Computed values

At the PET-OMAD-S (machine-learned potential) level, rhombohedral InGa₃AlSb₅ [R3m, #160] shows a unit cell volume (hexagonal axes, 30 atoms) of 895.0 Å³.
At the PBEsol level, rhombohedral CuBiS₂ [R3̄m, #166] shows a unit cell volume (hexagonal axes, Z = 3) of 228.7 Å³.
At the MACE-MPA-0 (machine-learned potential) level, tetragonal Ba₂SeH₂ [I4/mmm, #139] shows a unit cell volume of 250.2 Å³, a number of formula units Z of 2 and a volume per atom of 25.02 Å³.
At the mBEEF level, cubic HfSTe [F4̄3m, #216] shows a unit cell volume (48 atoms) of 1357 Å³.
According to r²SCAN+D4, orthorhombic CPNF₂ [Pmn2₁, #31] has a unit cell volume of 163.8 Å³ and a number of formula units Z of 2.
At the r²SCAN+rVV10 level, trigonal AsTeBr [P3m1, #156] shows a unit cell volume of 86.07 Å³ and a number of formula units Z of 1.
According to r²SCAN+rVV10, monoclinic PdAu₃I₈ [C2/m, #12] has a unit cell volume (24 atoms) of 826.8 Å³.
At the PBE level, tetragonal Zn₃Ge₂ [P4/mbm, #127] shows a unit cell volume of 182.5 Å³ and a number of atoms in the cell of 10.
At the r2SCAN level, MgTiAu4 [Cmmm] shows a unit cell volume (Z = 2) of 204.3 Å³ and a volume per atom of 17.02 Å³.
At the PET-OMAD-S (machine-learned potential) level, triclinic Si₂As₃PO₁₄ [P1, #1] shows a unit cell volume (Z = 1) of 210.5 Å³.
At the PBE level, LiAg2Cd [Fm-3m] shows a unit cell volume (16 atoms) of 289.2 Å³.
At the r2SCAN level, Y4RhZn3 [P4/mmm] shows a unit cell volume (8 atoms) of 175.3 Å³.
At the PBE+D3(BJ) level, hexagonal ordered AlSe₀.₅S₀.₅ [P6̄m2, #187] shows a unit cell volume (8 atoms) of 183.5 Å³.
According to r2SCAN, rhombohedral Sr₃Ca₂Al₉ [R3̄m, #166] has a unit cell volume (hexagonal axes, 42 atoms) of 1011 Å³.
At the rMS-RPBEl level, Ni2Al [Cmc21] shows a unit cell volume of 141.1 Å³ and a number of atoms in the cell of 12.
At the PBEsol level, orthorhombic La₂Pd₂Pt₂AgGa₃ [I2₁2₁2₁, #24] shows a unit cell volume (Z = 4) of 770.9 Å³.